First-principles data

## magnesium indium telluride [I4/m]
mBEEF results
volume of the unit cell (Z = 2): 521.5 Å³

## MnVO4 [Imma]
r2SCAN+U results
volume of the unit cell (24 atoms): 253.2 Å³

## Ti₂VMoN₂ [Imm2]
PET-OMAD-S (machine-learned potential) results
volume of the unit cell (12 atoms): 139.7 Å³

## HfIrCu [Cmcm]
DFT-PBEsol results
volume of the unit cell (Z = 4): 189.6 Å³
volume per atom: 15.80 Å³

## La₄MgPd [F-43m]
DFT (r2SCAN) results
volume of the unit cell (Z = 16): 3077 Å³
volume per atom: 32.05 Å³

## MgNb₂Rh₃ [P4/mmm]
PET-OMat-S (machine-learned potential) results
volume of the unit cell (6 atoms): 94.93 Å³
volume per atom: 15.82 Å³

## scheelite-type yttrium vanadate
r2SCAN+rVV10 results
volume of the unit cell: 280.6 Å³
number of formula units Z: 4

## Pd3Pt [P63/mmc]
PET-OMat-S (machine-learned potential) results
volume of the unit cell: 123.1 Å³
number of formula units Z: 2

## Sc₄Hf₂TlIn [P4/mmm]
hybrid DFT (HSE06) results
volume of the unit cell (16 atoms): 369.8 Å³

## Bi₂Sb₂S₃Te₃ [R3m]
DFT (LDA) results
volume of the unit cell (hexagonal axes): 832.0 Å³
number of atoms in the cell: 30

## CsH₂N [P1]
PBEsol+SOC results
volume of the unit cell: 73.88 Å³
number of atoms in the cell: 4

## C4H7BrINS2 [Cc]
r2SCAN+D3(BJ) results
volume of the unit cell: 890.2 Å³
number of atoms in the cell: 64